Computed values

Formula	Space group	Case	Functional	Remark	Result
melilite-type Ba2MgGe2O7	-	antimony substituting for germanium	r²SCAN with HSE06 band edges	-	trap level Et − Ev (+/0) 3.35 eV; trap depth Ec − Et (+/0) 2.17 eV; trap level Et − Ev (0/−) 3.92 eV; trap depth Ec − Et (0/−) 1.60 eV
ErAgTe2	P-42_1m, #113	neutral tellurium vacancy defect	r²SCAN+rVV10	4f moments left out	change in net magnetic moment per vacancy 0.00 μB
SrCdO2	P4/mmm, #123	-	MS-B86bl	-	atomic volume 15.7 Å³ per atom
AuSn2	Pbca	(100) surface, ending in Au over Sn	r²SCAN	-	vertical relaxation of surface gold (negative towards the centre of the slab) -1.46 Å
LaCo2Cu	R3m, #160	-	r²SCAN with spin–orbit coupling	-	Cu orbital magnetic moment (spin quantization axis along c) 0.002 μB; orbital magnetic moment of copper with spins along the a axis 0.003 μB
Mg3Ni4P4	Immm, #71	-	r²SCAN	-	ρλ product along the least favorable axis 26.9 ×10⁻¹⁶ Ω m²
K3ZnF6	P-1, #2	-	GGA-PBEsol	-	atomic volume 16.3 Å³ per atom
NpPu6O12	R-3, #148	-	r²SCAN	-	atomic volume 15.2 Å³ per atom
Ge(PO4)(OH)	P2_1/c, #14	-	r²SCAN	-	conduction-band effective mass 9° off the bc-plane normal 0.39 m₀; effective mass of electrons at an angle of 9° to the crystallographic c axis 0.50 m₀; effective mass of electrons along the crystallographic b axis 0.64 m₀
Ge2SeS	Pmc21	-	r²SCAN+rVV10	-	shear modulus μ 22.1 GPa; Young's modulus (Y) 53.1 GPa; transverse contraction ratio 0.20; ρ 4.75 g/cc; B 26.0 GPa; universal anisotropy factor AU 1.5
TaMnGa	Imma, #74	-	r²SCAN	-	modulus of the manganese nuclear quadrupole coupling e²Qq/h 15.4 MHz; highest nuclear quadrupole resonance frequency of manganese 4.54 MHz; EFG tensor eigenvalue Vzz for Ga 5.02 ×10²¹ V/m²; (Vxx − Vyy)/Vzz at the Ga site 0.79; modulus of the gallium nuclear quadrupole coupling e²Qq/h 20.8 MHz; highest nuclear quadrupole resonance frequency of gallium 11.4 MHz
MgHPO3·6H2O	R3, #146	-	r²SCAN+rVV10	-	elastic constant C15 -3.2 GPa
ScZrRuCu	F-43m, #216	-	r²SCAN	metallic, and in good metals electrons carry most of the heat	electronic thermal conductivity LσT at room temperature (Wiedemann–Franz) 38 W/m·K; B/G 3.00; P-wave velocity VP 5.28 km s⁻¹; transverse wave speed cT 2.54 km s⁻¹; average sound velocity 2.85 km s⁻¹; T_Debye 330 K; κph,min 0.87 W/m·K
In2GeSe4	C2/m, #12	-	r²SCAN with spin–orbit coupling	The undoped crystal's own electrons and holes change the coefficient by 10 μV/K or more up to 10¹⁹ per cm³ at 600 K and up to 10²⁰ at 900 K, and the second set's often at heavier doping and lower temperature too. Those values, of which some even have their sign reversed, hang on the gap, and on giving electrons and holes the same relaxation time. r2SCAN usually makes a gap too narrow. HSE06 gives these bands a gap of 0.56 eV	intrinsic conductivity per unit relaxation time (σ/τ) at room temperature 0.013 ×10¹⁸ per Ω m s; intrinsic conductivity per unit relaxation time (σ/τ) at T = 600 K 0.60 ×10¹⁸ per Ω m s; intrinsic conductivity per unit relaxation time (σ/τ) at T = 900 K 2.8 ×10¹⁸ per Ω m s
MgSO4	Pmn2_1, #31	-	r²SCAN	-	calculated energy gap 6.63 eV
MnO2	R-3m, #166	-	r²SCAN+U+rVV10	-	⟨q_Bader⟩(Mn) 2.00 e; ⟨q_Bader⟩(O) -1.00 e